DFT results

formula, symmetry, case, functional, remark, result, experiment
Ca2TiNbN4, "P2/m, No. 10", -, r2SCAN, -, energy above hull (E_hull) 38 meV per atom; cohesive energy 5.81 eV atom⁻¹; DOS at the Fermi level 0.24 per eV per atom; unrenormalized Sommerfeld coefficient γ_0 4.56 mJ/(mol K²); ρ_calc 4.87 g/cm3, -
AgHgBeInTe4, "I-4, No. 82", -, "a learned potential, harmonic, on a structure that the potential relaxed and DFT didn't", -, "upper-to-lower edge frequency ratio of the lowest phonon band gap (machine-learning potential, 1 if no gap) 2.29; MLIP zero-point energy E_ZPE 26.6 meV per atom; vibrational entropy at 298 K from a machine-learning potential 341.6 J/(mol K)", -
HfTaO3N, "P21, No. 4", -, r2SCAN, -, vibrational entropy at 50 K 6.0 J/(mol K); vibrational entropy at 100 K 24.6 J/(mol K); vibrational entropy at 200 K 67.8 J/(mol K); vibrational entropy at 298 K 106.2 J/(mol K); vibrational entropy at 600 K 193.2 J/(mol K); vibrational entropy at 1000 K 265.2 J/(mol K), -
BaGdO, P4/nmm, -, "PET-OMat, harmonic, at constant volume, on a structure that the potential relaxed and DFT didn't", -, harmonic phonon heat capacity at 298 K calculated with a machine-learned potential 69.0 J/(mol K), -
BaFe2PAs, "I4mm, No. 107", +1.5% [100] uniaxial strain, PBEsol+DMFT, -, linear specific heat coefficient γ 9.725 mJ/(mol K²), -
ZrSn2O6, "P42/mnm, No. 136", -, "r2SCAN, quasi-harmonic to first order, at constant pressure, with the electrons' part, if any", -, C_p(300 K) from r2SCAN 170.1 J/(mol K), -
Pd3Pt3Ge8, "P2/m, No. 10", "P2/m ordering, 0% unlike pairs", PBEsol+DMFT, -, linear specific heat coefficient γ 11.56 mJ/(mol K²), -
InGaSb2, P3m1, -, PBEsol, -, entropy at 298.15 K 168.48 J/(mol K), -
IrCuZnGa, I-4m2, -, r2SCAN, -, energy above hull (E_hull) 52 meV per atom; cohesive energy 4.10 eV atom⁻¹; DOS at the Fermi level 0.28 per eV per atom; unrenormalized Sommerfeld coefficient γ_0 2.64 mJ/(mol K²); ρ_calc 12.22 g/cm3; ΔE_f with SOC -0.255 eV atom⁻¹, -
Ti2LiSn, "Cmmm, No. 65", -, PBEsol+DMFT, -, linear specific heat coefficient γ 14.508 mJ/(mol K²), -
ScNbGaC, "P-6m2, No. 187", -, "r2SCAN, quasi-harmonic to first order, at constant pressure, with the electrons' part, if any", -, C_p(300 K) from r2SCAN 84.8 J/(mol K), -
Ca2YCu9, P63/mmc, -, r2SCAN, -, energy above hull (E_hull) 23 meV per atom; cohesive energy 3.74 eV atom⁻¹; DOS at the Fermi level 0.45 per eV per atom; unrenormalized Sommerfeld coefficient γ_0 12.7 mJ/(mol K²); ρ_calc 6.53 g/cm3, -
B2 RuAl, -, -, PBEsol+DMFT, -, linear specific heat coefficient γ 4.694 mJ/(mol K²), -
Hf2AsS2, "R-3m, No. 166", -, r2SCAN+rVV10, -, energy above hull (E_hull) 54 meV per atom; cohesive energy 6.02 eV atom⁻¹; DOS at the Fermi level 0.32 per eV per atom; unrenormalized Sommerfeld coefficient γ_0 3.70 mJ/(mol K²); ρ_calc 7.75 g/cm3; ΔE_f with SOC -1.496 eV atom⁻¹, -
Pd3B, "Imm2, No. 44", -, r2SCAN, -, energy above hull (E_hull) 43 meV per atom; cohesive energy 4.85 eV atom⁻¹; DOS at the Fermi level 0.30 per eV per atom; unrenormalized Sommerfeld coefficient γ_0 2.88 mJ/(mol K²); ρ_calc 10.46 g/cm3, Pd3B (Pnma): density 10.925 g/cm³ (X-ray)
Cs3RbPu2Br9, "C2/m, No. 12", -, r2SCAN+rVV10, -, energy above hull (E_hull) 28 meV per atom; cohesive energy 3.57 eV atom⁻¹; DOS at the Fermi level 0.43 per eV per atom; unrenormalized Sommerfeld coefficient γ_0 15.2 mJ/(mol K²); ρ_calc 4.53 g/cm3; ΔE_f with SOC -1.942 eV atom⁻¹, -
Cs2Zn3GeAs4, "C222, No. 21", -, r2SCAN+rVV10, -, energy above hull (E_hull) 0.0 meV per atom; cohesive energy 2.73 eV atom⁻¹; DOS at the Fermi level 0.08 per eV per atom; unrenormalized Sommerfeld coefficient γ_0 1.9 mJ/(mol K²); ρ_calc 5.41 g/cm3, -
Y8P3Te3S, "R-3m, No. 166", -, r2SCAN+rVV10, -, energy above hull (E_hull) 64 meV per atom; cohesive energy 5.45 eV atom⁻¹; DOS at the Fermi level 0.39 per eV per atom; unrenormalized Sommerfeld coefficient γ_0 13.7 mJ/(mol K²); ρ_calc 5.12 g/cm3; ΔE_f with SOC -1.713 eV atom⁻¹, -
CaAgNi4, "I-4m2, No. 119", -, PBEsol+DMFT, -, linear specific heat coefficient γ 23.976 mJ/(mol K²), -
Fe4Pd15Sb, "P4/mmm, No. 123", -, r2SCAN, -, energy above hull (E_hull) 17 meV per atom; cohesive energy 4.33 eV atom⁻¹; DOS at the Fermi level 0.45 per eV per atom; unrenormalized Sommerfeld coefficient γ_0 21.2 mJ/(mol K²); ρ_calc 10.92 g/cm3; ΔE_f with SOC -0.192 eV atom⁻¹, -
Nb3Te5, "P1, No. 1", -, r2SCAN+rVV10, -, energy above hull (E_hull) 45 meV per atom; cohesive energy 4.61 eV atom⁻¹; DOS at the Fermi level 0.31 per eV per atom; unrenormalized Sommerfeld coefficient γ_0 5.92 mJ/(mol K²); ρ_calc 7.40 g/cm3; ΔE_f with SOC -0.502 eV atom⁻¹, -
LaBiO3, "R3c, No. 161", -, r2SCAN, -, C_v(50 K) 29.0 J/(mol K); C_v(100 K) 59.0 J/(mol K); C_v(200 K) 94.0 J/(mol K); C_v(298 K) 108.0 J/(mol K); C_v(600 K) 120.0 J/(mol K); C_v(1000 K) 123.0 J/(mol K), -
V2PdAgS4, P-3m1, -, PBEsol+DMFT, -, linear specific heat coefficient γ 11.744 mJ/(mol K²), -
La3NiSn2, "Pnma, No. 62", -, PBEsol+DMFT at 600 K with a fixed double counting, -, "smaller of the magnetic-ion shares of the valence and conduction band edge states in DMFT, taken as 0 when no gap exists or a wide band sets it 0.00 %; electronic heat capacity coefficient by DMFT 18.36 mJ/(mol K²)", -
La2MoMnSi2C, Cm, -, r2SCAN, -, energy above hull (E_hull) 27 meV per atom; cohesive energy 5.35 eV atom⁻¹; DOS at the Fermi level 0.52 per eV per atom; unrenormalized Sommerfeld coefficient γ_0 8.61 mJ/(mol K²); ρ_calc 5.97 g/cm3, -
ZrAgAuZn, F-43m, -, r2SCAN, -, energy above hull (E_hull) 83 meV per atom; cohesive energy 3.68 eV atom⁻¹; DOS at the Fermi level 0.39 per eV per atom; unrenormalized Sommerfeld coefficient γ_0 3.64 mJ/(mol K²); ρ_calc 10.93 g/cm3; ΔE_f with SOC -0.336 eV atom⁻¹, -
Co2AuCu, "P4/mmm, No. 123", -, PBEsol+DMFT, -, linear specific heat coefficient γ 163.52 mJ/(mol K²), -
amorphous As20Se60Te20, -, -, r2SCAN+rVV10, a learned potential made the glass, vibrational entropy at room temperature 5.40 k_B per atom; zero point energy E_ZP 23.1 meV per atom, -
Sc2CuIn3, Pmm2, -, r2SCAN, -, energy above hull (E_hull) 68 meV per atom; cohesive energy 3.57 eV atom⁻¹; DOS at the Fermi level 0.56 per eV per atom; unrenormalized Sommerfeld coefficient γ_0 7.92 mJ/(mol K²); ρ_calc 6.59 g/cm3, -
Ti4CoNi3, "Pmma, No. 51", -, r2SCAN, -, energy above hull (E_hull) 59 meV per atom; cohesive energy 5.02 eV atom⁻¹; DOS at the Fermi level 0.92 per eV per atom; unrenormalized Sommerfeld coefficient γ_0 17.28 mJ/(mol K²); ρ_calc 6.61 g/cm3, -
Ru3Al2Co7, "P3m1, No. 156", -, PBEsol+DMFT, -, linear specific heat coefficient γ 93.22 mJ/(mol K²), -
Y3Mg7Cu2, R-3m, -, r2SCAN, -, energy above hull (E_hull) 72 meV per atom; cohesive energy 2.75 eV atom⁻¹; DOS at the Fermi level 0.82 per eV per atom; unrenormalized Sommerfeld coefficient γ_0 23.2 mJ/(mol K²); ρ_calc 3.39 g/cm3, -